Calculated properties

compound  symmetry  system  method  remark  result
In2AsP  P-4m2  C on P's site, in the growth that favours it most  r²SCAN+rVV10 with HSE06 band edges  -  defect formation energy of the 0 charge state for EF at the valence band edge 2.97 eV; defect formation energy of the -1 charge state for EF at the valence band edge 2.99 eV
orthorhombic BiMgSbSr2  Cmc21, No. 36  V_Sb defect, in the growth limit that most favours this defect  r²SCAN+rVV10 with HSE06 band edges  -  defect formation energy of the +3 charge state for EF at the valence band edge 0.80 eV; defect formation energy of the +2 charge state for EF at the valence band edge 0.54 eV; defect formation energy of the +1 charge state for EF at the valence band edge 0.86 eV; defect formation energy of the 0 charge state for EF at the valence band edge 1.94 eV; defect formation energy of the -1 charge state for EF at the valence band edge 3.41 eV
Sr2ScGaS5  Cmc21  Li on Sr's site, site 4a at 0 0.12 0, in the growth that favours it most  r²SCAN with HSE06 band edges  further charges may be stable  defect formation energy of the +1 charge state for EF at the valence band edge 0.72 eV; defect formation energy of the -1 charge state for EF at the valence band edge 2.08 eV
orthorhombic AsInS3  Pnma, No. 62  S_i defect, in the growth limit that most favours this defect  r²SCAN+rVV10 with HSE06 band edges  further charges may be stable  defect formation energy of the -2 charge state for EF at the valence band edge 4.21 eV
orthorhombic Ag3PS4  Pmn21, No. 31  Cl_S defect, 4b lattice site, (x, y, z) = (0.22, 0.66, 0.57), growth limit where this defect forms most easily  r²SCAN with HSE06 band edges  further charges may be stable  defect formation energy of the +1 charge state for EF at the valence band edge -0.03 eV; defect formation energy of the 0 charge state for EF at the valence band edge 1.23 eV; defect formation energy of the -1 charge state for EF at the valence band edge 2.47 eV
monoclinic FO3PSn  P21/c, No. 14  Sn_i defect, in the growth limit that most favours this defect  r²SCAN+rVV10 with HSE06 band edges  -  defect formation energy of the +4 charge state for EF at the valence band edge -2.70 eV; defect formation energy of the +3 charge state for EF at the valence band edge -1.74 eV; defect formation energy of the +2 charge state for EF at the valence band edge -1.61 eV; defect formation energy of the +1 charge state for EF at the valence band edge 1.16 eV; defect formation energy of the 0 charge state for EF at the valence band edge 2.64 eV; defect formation energy of the -1 charge state for EF at the valence band edge 5.59 eV
hexagonal H6HfK2  P-62m, No. 189  Sc_Hf defect, assuming phase equilibrium with the bulk decomposition products  r²SCAN with HSE06 band edges  further charges may be stable  defect formation energy of the +1 charge state for EF at the valence band edge 0.20 eV; defect formation energy of the -1 charge state for EF at the valence band edge 4.80 eV
WMoS4  P-6m2  N on S's site, site 2h at 1/3 2/3 0.13, in the growth that favours it most  r²SCAN+rVV10 with HSE06 band edges  -  defect formation energy of the 0 charge state for EF at the valence band edge 1.48 eV; defect formation energy of the -1 charge state for EF at the valence band edge 1.79 eV
antifluorite Mg2Sn  -  Ho_Mg defect, in the growth limit that most favours this defect  r²SCAN with HSE06 band edges  -  defect formation energy of the +1 charge state for EF at the valence band edge 0.70 eV; defect formation energy of the 0 charge state for EF at the valence band edge 0.84 eV
anti-Ruddlesden-Popper Ca4OSb2  -  O_Sb defect, in the growth limit that most favours this defect  r²SCAN+rVV10 with HSE06 band edges  -  defect formation energy of the +1 charge state for EF at the valence band edge 1.12 eV; defect formation energy of the 0 charge state for EF at the valence band edge 2.43 eV; defect formation energy of the -1 charge state for EF at the valence band edge 3.89 eV
cubic Mg6O8Sn  Fm-3m, No. 225  V_O defect, crystallographic site 24e at (0.24, 0, 0), synthesis conditions most favoring the defect  r²SCAN with HSE06 band edges  further charges may be stable; The perfect crystal gains by a distortion that a defect or a carrier set off in another calculation, so it is probably unstable at 0 K, and these numbers are for the undistorted form  defect formation energy of the +2 charge state for EF at the valence band edge -2.58 eV; defect formation energy of the +1 charge state for EF at the valence band edge -0.40 eV; defect formation energy of the 0 charge state for EF at the valence band edge 2.44 eV
monoclinic BiITe  P21/m, No. 11  V_Te defect, assuming phase equilibrium with the bulk decomposition products  r²SCAN+rVV10 with HSE06 band edges  further charges may be stable  defect formation energy of the +2 charge state for EF at the valence band edge 0.19 eV; defect formation energy of the +1 charge state for EF at the valence band edge 0.77 eV; defect formation energy of the 0 charge state for EF at the valence band edge 1.16 eV; defect formation energy of the -1 charge state for EF at the valence band edge 2.56 eV; defect formation energy of the -2 charge state for EF at the valence band edge 3.65 eV
HgCdO2  C2/m  Cd on Hg's site, in equilibrium with the phases into which the crystal would decompose  r²SCAN with HSE06 band edges  The perfect crystal gains by a distortion that a defect or a carrier set off in another calculation, so it is probably unstable at 0 K, and these numbers are for the undistorted form  defect formation energy of the 0 charge state for EF at the valence band edge 1.03 eV
RuGa2  Fddd  Ru vacancy, in the growth that favours it most  r²SCAN with HSE06 band edges  -  defect formation energy of the +2 charge state for EF at the valence band edge 1.88 eV
orthorhombic BO2SeY  Cmc21, No. 36  V_O defect, 4a site at x = 0, y = 0.03, z = 0.08, growth conditions giving the lowest defect formation energy  r²SCAN with HSE06 band edges  -  defect formation energy of the 0 charge state for EF at the valence band edge 1.40 eV; defect formation energy of the -1 charge state for EF at the valence band edge 4.49 eV; defect formation energy of the -2 charge state for EF at the valence band edge 8.50 eV
tetragonal Ga2GeTe  I-42d, No. 122  H_i defect, in the growth limit that most favours this defect  r²SCAN+rVV10 with HSE06 band edges  -  defect formation energy of the +1 charge state for EF at the valence band edge 1.18 eV; defect formation energy of the -1 charge state for EF at the valence band edge 2.18 eV
spinel In2S4Zn  -  F_S defect, in the growth limit that most favours this defect  r²SCAN with HSE06 band edges  -  defect formation energy of the +1 charge state for EF at the valence band edge -1.26 eV; defect formation energy of the 0 charge state for EF at the valence band edge 1.09 eV
monoclinic MgO4Zn3  Cm, No. 8  Zn_i defect, in the growth limit that most favours this defect  r²SCAN with HSE06 band edges  further charges may be stable  defect formation energy of the +2 charge state for EF at the valence band edge -1.86 eV; defect formation energy of the 0 charge state for EF at the valence band edge 4.01 eV
monoclinic BiHO6Se2  Cc, No. 9  Zr_Bi defect, in the growth limit that most favours this defect  r²SCAN+rVV10 with HSE06 band edges  -  defect formation energy of the +1 charge state for EF at the valence band edge -1.02 eV; defect formation energy of the 0 charge state for EF at the valence band edge 1.80 eV; defect formation energy of the -1 charge state for EF at the valence band edge 4.21 eV
MgHgSn2P4  I-4  Eu on Hg's site, in the growth that favours it most  r²SCAN+rVV10 with HSE06 band edges  -  defect formation energy of the +1 charge state for EF at the valence band edge 0.82 eV; defect formation energy of the 0 charge state for EF at the valence band edge 1.24 eV
Sr2CaP2  Ibam  Ca on Sr's site, in the growth that favours it most  r²SCAN+rVV10 with HSE06 band edges  -  defect formation energy of the +3 charge state for EF at the valence band edge 1.09 eV; defect formation energy of the +2 charge state for EF at the valence band edge 0.72 eV; defect formation energy of the 0 charge state for EF at the valence band edge 0.36 eV; defect formation energy of the -1 charge state for EF at the valence band edge 2.54 eV
tetragonal AlCuGeS4  I-4, No. 82  V_Cu defect, in the growth limit that most favours this defect  r²SCAN with HSE06 band edges  -  defect formation energy of the 0 charge state for EF at the valence band edge 1.23 eV; defect formation energy of the -1 charge state for EF at the valence band edge 1.47 eV
wakefieldite (O4VY)  -  vanadium self-interstitial, in the growth limit that most favours this defect  r²SCAN with HSE06 band edges  further charges may be stable  defect formation energy of the +5 charge state for EF at the valence band edge -8.34 eV; defect formation energy of the +4 charge state for EF at the valence band edge -8.16 eV; defect formation energy of the +3 charge state for EF at the valence band edge -7.20 eV; defect formation energy of the +2 charge state for EF at the valence band edge -5.10 eV; defect formation energy of the +1 charge state for EF at the valence band edge -1.74 eV
Tm3B5O12  Pmna  Cl on O's site, site 4h at 0 0.24 0.93, in the growth that favours it most  r²SCAN with HSE06 band edges  -  defect formation energy of the +1 charge state for EF at the valence band edge -1.18 eV; defect formation energy of the -1 charge state for EF at the valence band edge 10.62 eV
tetragonal Ag2BGaO4  I-4, No. 82  V_Ag defect, 2c site at fractional coordinates (0, 0.5, 0.25), chemical potentials from the compound's predicted decomposition products  r²SCAN with HSE06 band edges  -  defect formation energy of the 0 charge state for EF at the valence band edge 0.47 eV; defect formation energy of the -1 charge state for EF at the valence band edge 1.54 eV
CaFe2O4-type O4SrY2  -  Sr_i defect, in the growth limit that most favours this defect  r²SCAN with HSE06 band edges  further charges may be stable  defect formation energy of the +2 charge state for EF at the valence band edge -2.31 eV; defect formation energy of the 0 charge state for EF at the valence band edge 7.88 eV
orthorhombic AsZn  Pbca, No. 61  Te_As defect, in the growth limit that most favours this defect  r²SCAN with HSE06 band edges  further charges may be stable  defect formation energy of the +1 charge state for EF at the valence band edge 0.72 eV; defect formation energy of the -1 charge state for EF at the valence band edge 2.32 eV
trigonal H6MgSr2  P-3m1, No. 164  Mg_Sr defect, assuming phase equilibrium with the bulk decomposition products  r²SCAN with HSE06 band edges  -  defect formation energy of the +2 charge state for EF at the valence band edge -0.98 eV; defect formation energy of the 0 charge state for EF at the valence band edge 1.11 eV; defect formation energy of the -1 charge state for EF at the valence band edge 4.47 eV; defect formation energy of the -2 charge state for EF at the valence band edge 7.83 eV
rock-salt PbTe  Fm-3m, No. 225  N_Te defect, in the growth limit that most favours this defect  r²SCAN+rVV10 with HSE06 band edges  -  defect formation energy of the +1 charge state for EF at the valence band edge 4.20 eV; defect formation energy of the 0 charge state for EF at the valence band edge 3.87 eV; defect formation energy of the -1 charge state for EF at the valence band edge 3.87 eV
orpiment (As2S3)  P21/c  Cr on As's site, site 4e at 0.38 0.18 0.01, in the growth that favours it most  r²SCAN+rVV10 with HSE06 band edges  -  defect formation energy of the +3 charge state for EF at the valence band edge 2.24 eV; defect formation energy of the +2 charge state for EF at the valence band edge 1.75 eV; defect formation energy of the +1 charge state for EF at the valence band edge 1.31 eV; defect formation energy of the 0 charge state for EF at the valence band edge 1.72 eV; defect formation energy of the -1 charge state for EF at the valence band edge 3.69 eV; defect formation energy of the -2 charge state for EF at the valence band edge 6.42 eV
Ba2OSe  Pmn21  Co on Ba's site, site 2a at 0 0.07 0, in the growth that favours it most  r²SCAN+rVV10 with HSE06 band edges  further charges may be stable  defect formation energy of the -1 charge state for EF at the valence band edge 2.97 eV; defect formation energy of the -2 charge state for EF at the valence band edge 6.43 eV
wurtzite BeTe  -  V_Te defect, in the growth limit that most favours this defect  r²SCAN with HSE06 band edges  further charges may be stable  defect formation energy of the +2 charge state for EF at the valence band edge 1.54 eV; defect formation energy of the +1 charge state for EF at the valence band edge 2.63 eV; defect formation energy of the 0 charge state for EF at the valence band edge 3.90 eV; defect formation energy of the -1 charge state for EF at the valence band edge 5.91 eV; defect formation energy of the -2 charge state for EF at the valence band edge 7.87 eV